DFT results

bismuth orthoarsenate (BiAsO4) (I4_1/amd)
functional: DFT-r2SCAN
electron DOS effective mass: 4.2 m_e
conduction band effective density of states Nc at room temperature: 2.1e+20 per cm³
energy offset of the second conduction band from the first: 0.00 eV
mh: 0.95 m_e
m*_DOS,h: 3.4 m_e
300 K effective density of valence-band states NV: 1.6e+20 per cm³

LiRb2AsS4 (Fddd)
functional: r2SCAN+rVV10
electron DOS effective mass: 5.3 m_e
conduction band effective density of states Nc at room temperature: 3.1e+20 per cm³
energy offset of the second conduction band from the first: 0.03 eV
mh: 1.9 m_e
m*_DOS,h: 3.7 m_e
300 K effective density of valence-band states NV: 1.8e+20 per cm³

NpI4 (C2/c)
functional: r2SCAN+rVV10
electron DOS effective mass: 11 m_e
conduction band effective density of states Nc at room temperature: 8.7e+20 per cm³
gap to the next-higher conduction band in the same spin channel: 0.08 eV
mh: 2.3 m_e
m*_DOS,h: 3.6 m_e
300 K effective density of valence-band states NV: 1.7e+20 per cm³

RuAgBrCl6 (P1)
functional: r2SCAN+rVV10
electron DOS effective mass: 1.8 m_e
conduction band effective density of states Nc at room temperature: 6.3e+19 per cm³
gap to the next-higher conduction band in the same spin channel: 0.15 eV
separation between Ec↑ and Ec↓: 1.47 eV
mh: 6.2 m_e
m*_DOS,h: 7.2 m_e

MgCrVP2O8F2 (P-1)
functional: r2SCAN+U
electron DOS effective mass: 8.7 m_e
conduction band effective density of states Nc at room temperature: 6.4e+20 per cm³
gap to the next-higher conduction band in the same spin channel: 0.33 eV
mh: 8.5 m_e
m*_DOS,h: 7.7 m_e
300 K effective density of valence-band states NV: 5.4e+20 per cm³

OsNa3H7 (P4_2/mnm)
functional: DFT-r2SCAN
electron DOS effective mass: 2.0 m_e
conduction band effective density of states Nc at room temperature: 7e+19 per cm³
energy offset of the second conduction band from the first: 0.38 eV
mh: 16 m_e
m*_DOS,h: 18 m_e
300 K effective density of valence-band states NV: 2e+21 per cm³

SnScTlCl6 (P312)
functional: r2SCAN+rVV10
electron DOS effective mass: 13 m_e
conduction band effective density of states Nc at room temperature: 1.1e+21 per cm³
energy offset of the second conduction band from the first: 0.00 eV
mh: 6.2 m_e
m*_DOS,h: 5.4 m_e
300 K effective density of valence-band states NV: 3.2e+20 per cm³

Hg2MnF8 (C2/m)
functional: r2SCAN+U
electron DOS effective mass: 4.4 m_e
conduction band effective density of states Nc at room temperature: 2.3e+20 per cm³
gap to the next-higher conduction band in the same spin channel: 0.01 eV
separation between Ec↑ and Ec↓: 0.36 eV
mh: 2.6 m_e
m*_DOS,h: 10 m_e

Li2RbBr3 (Immm)
functional: r2SCAN+rVV10
electron DOS effective mass: 0.37 m_e
conduction band effective density of states Nc at room temperature: 5.6e+18 per cm³
energy offset of the second conduction band from the first: 1.53 eV
mh: 1.2 m_e
m*_DOS,h: 1.2 m_e
300 K effective density of valence-band states NV: 3.3e+19 per cm³

ZnBaCsBr5 (C2/c)
functional: r2SCAN+rVV10
electron DOS effective mass: 0.43 m_e
conduction band effective density of states Nc at room temperature: 7.1e+18 per cm³
energy offset of the second conduction band from the first: 0.80 eV
mh: 6.0 m_e
m*_DOS,h: 7.3 m_e
300 K effective density of valence-band states NV: 4.9e+20 per cm³

GdLiK2Cl6 (Fm-3m)
functional: r2SCAN+rVV10
electron DOS effective mass: 25 m_e
conduction band effective density of states Nc at room temperature: 3.1e+21 per cm³
gap to the next-higher conduction band in the same spin channel: 0.06 eV
separation between Ec↑ and Ec↓: 0.95 eV
mh: 2.0 m_e
m*_DOS,h: 7.8 m_e

ScCu2GdO4 (P-3m1)
functional: DFT-r2SCAN
electron DOS effective mass: 2.9 m_e
conduction band effective density of states Nc at room temperature: 1.3e+20 per cm³
gap to the next-higher conduction band in the same spin channel: 0.02 eV
mh: 3.4 m_e
m*_DOS,h: 16 m_e
300 K effective density of valence-band states NV: 1.6e+21 per cm³

Zn2NaCs3H8 (P-3m1)
functional: DFT-r2SCAN
electron DOS effective mass: 0.89 m_e
conduction band effective density of states Nc at room temperature: 2.1e+19 per cm³
energy offset of the second conduction band from the first: 0.57 eV
mh: 1.5 m_e
m*_DOS,h: 3.1 m_e
300 K effective density of valence-band states NV: 1.4e+20 per cm³

FeYBa2O6 (Fm-3m)
functional: r2SCAN+U
electron DOS effective mass: 3.0 m_e
conduction band effective density of states Nc at room temperature: 1.3e+20 per cm³
gap to the next-higher conduction band in the same spin channel: 0.00 eV
mh: 2.2 m_e
m*_DOS,h: 4.2 m_e
300 K effective density of valence-band states NV: 2.1e+20 per cm³

C26H28CoN2O10 (P-1)
functional: r2SCAN+rVV10
electron DOS effective mass: 13 m_e
conduction band effective density of states Nc at room temperature: 1.1e+21 per cm³
gap to the next-higher conduction band in the same spin channel: 0.46 eV
separation between Ec↑ and Ec↓: 0.47 eV
m*_DOS,h: 12 m_e
300 K effective density of valence-band states NV: 1.1e+21 per cm³

MgCoCm2O6 (P21/c)
functional: r2SCAN+U
electron DOS effective mass: 7.7 m_e
conduction band effective density of states Nc at room temperature: 5.4e+20 per cm³
gap to the next-higher conduction band in the same spin channel: 0.18 eV
mh: 7.8 m_e
m*_DOS,h: 9.4 m_e
300 K effective density of valence-band states NV: 7.3e+20 per cm³